First-principles data

InGa2Al2As5 [I-4m2] by PET-OMAD-S (machine-learned potential) => unit cell volume (20 atoms) 477.0 Å³, volume per atom 23.85 Å³
T′-neodymium copper oxide by DFT-r2SCAN => unit cell volume 191.4 Å³, number of formula units Z 2
BiBr5ClInRb2 [#1] by DFT-r2SCAN => unit cell volume (Z = 1) 391.8 Å³
Ba3MgTe4 [#221] by DFT (LDA) => unit cell volume 303.3 Å³, number of formula units Z 1, volume per atom 37.92 Å³
RuNi4 [I4/m] by DFT-r2SCAN => unit cell volume 110.4 Å³, number of atoms in the cell 10
BaCaCdGa2GeO8 [#7] by DFT-r2SCAN => unit cell volume (28 atoms) 406.0 Å³
K3PuSe6Th2 [#12] by r2SCAN+rVV10 => unit cell volume 722.2 Å³, number of atoms in the cell 24
NbTa [#123] by SCAN => unit cell volume 36.48 Å³, number of formula units Z 1
AsBMoTi [#164] by DFT-r2SCAN => unit cell volume (Z = 2) 111.0 Å³
DyRuSi [#129] by DFT-r2SCAN => unit cell volume 114.1 Å³, number of formula units Z 2
half-Heusler GeInLi by DFT-HSE06 => unit cell volume 252.1 Å³, number of formula units Z 4, volume per atom 21.01 Å³
Sr2In6Si [P-3m1] by r2SCAN+rVV10+SOC => unit cell volume 239.3 Å³, number of atoms in the cell 9, volume per atom 26.59 Å³
Be3Se5Zn2 [#160] by DFT-PBEsol => unit cell volume (hexagonal axes, Z = 3) 571.5 Å³, volume per atom 19.05 Å³
Ag2As3BiCu2Sr4 [#44] by PET-OMat-S (machine-learned potential) => unit cell volume (Z = 2) 617.2 Å³
Ca11MgO16Sr4 [#139] by r2SCAN0 => unit cell volume (64 atoms) 915.8 Å³
PtSnZr6 [#200] by DFT-PBEsol => unit cell volume (8 atoms) 163.2 Å³